Simulation summary

- monoclinic Ca2Cu4Te3Se (Cm): HISS calculated band gap 2.02 eV